| Crystal | Symmetry | Theory | Result |
|---|---|---|---|
| SrBe<sub>2</sub>N<sub>2</sub> | I4/mcm, no. 140 | mBEEF | unit-cell volume 239.4 Å³; number of atoms in the cell 20 |
| Mn4Cu2Ga3 | P-6m2 | r²SCAN | unit-cell volume 251.5 Å³; number of atoms in the cell 18; volume per atom 13.97 Å³ |